DFT results

At the DFT (r2SCAN) level, BaPtSi4 [C2/m, no. 12] shows an interband ε2 (0.5 eV) of 22, an interband ε2 (0.75 eV) of 23, an interband ε2 (1 eV) of 29, an interband ε2 (1.25 eV) of 28, an interband ε2 (1.5 eV) of 26 and an interband ε2 (2 eV) of 23.
At the DFT (r2SCAN) level, Ca4Ag2Zn [R-3m] shows an interband ε2 (0.5 eV) of 86, an interband ε2 (0.75 eV) of 68, an interband ε2 (1 eV) of 35, an interband ε2 (1.25 eV) of 18, an interband ε2 (1.5 eV) of 10 and an interband ε2 (2 eV) of 4.1.
According to DFT (r2SCAN), Rh6Ir2Zn [C2/m, no. 12] has an interband ε2 (0.5 eV) of 237, an interband ε2 (0.75 eV) of 159, an interband ε2 (1 eV) of 113, an interband ε2 (1.25 eV) of 82, an interband ε2 (1.5 eV) of 58 and an interband ε2 (2 eV) of 33.
According to DFT (r2SCAN), YTi2Pt2In3 [Amm2, no. 38] has an interband ε2 (0.5 eV) of 50, an interband ε2 (0.75 eV) of 40, an interband ε2 (1 eV) of 44, an interband ε2 (1.25 eV) of 39, an interband ε2 (1.5 eV) of 34 and an interband ε2 (2 eV) of 26.